Simulation summary

When a F atom occupying a Se lattice site in TlSbP2Se6 [P21, #4] (Wyckoff position 2a (0.09, 0.7, 0.23)) is calculated with r2SCAN+rVV10 with HSE06 band edges, the (1+/1−) charge transition level above the VBM is 1.10 eV and the (1+/1−) charge transition level below the CBM is 0.98 eV.
When SiGe [Cm, #8] (at p = 3 GPa) is calculated with GFN1-xTB (tight binding), the lowest zone-center optical phonon frequency (negative if imaginary) is 72.31 cm-1.